DFT results

Formula  Space group  Method  V/N [Å³/atom]
Ir1 V5  Cmmm, no. 65  PBEsol  13